GeHg₂Te₄ in I4̄, temperature: 600, bands: hse06, carriers: holes, doping: 19
functional: AMSET without the carriers' screening of phonons (r2SCAN's bands fitted to HSE06's, with spin-orbit coupling)
p-type Seebeck coefficient S (10¹⁹ cm⁻³, 600 K, AMSET): 302 μV/K
peak thermoelectric power factor (PF) for holes calculated with AMSET at 600 K: 13.6 μW/(cm K²)
(S²σ)_max for hole doping along the highest-PF axis (AMSET, T = 600 K): 14.4 μW/(cm K²)
p-type power factor anisotropy at 600 K (AMSET, best-axis peak over worst-axis value at the same doping): 1.1
maximum p-type thermoelectric figure of merit at 600 K (assumed κ_L): 0.49